r2SCAN predicts that CaN$_4$ (space group Cmmm) has a maximum on-site magnetic moment of 0.14 μB, a magnetization of 0.00 T, a modulus of the electron spin polarization P(E$_F$) of 0.00 % and an energetic preference for ferromagnetism over the lowest-lying alternative ordering of -14 meV per magnetic atom.
r²SCAN+rVV10 gives Tl$_4$ScCl$_7$ (space group C2/m) a thallium 6s occupation number per atom of 1.9, a Tl 6s-band center vs. VBM (occupied states) of -3.16 eV, a thallium 6p occupation number per atom of 0.8, a scandium 3d occupation number per atom of 1.5, a chlorine 3p occupation number per atom of 5.4 and a Cl 3p-band center vs. VBM (occupied states) of -2.17 eV.
r2SCAN predicts that Ti$_6$Ir$_5$Pd (space group C2/m) has a calculated bandgap of 0.00 eV.
r²SCAN+SOC gives CsTeSe$_3$ (space group P2$_1$/c) a spin-splitting energy ΔE (VB) of 0.00 meV, a spin-splitting parameter α of the valence band of 0.00 eV Å, a magnitude of the conduction-band spin splitting of 0.00 meV and a spin-splitting coefficient α for conduction electrons of 0.00 eV Å.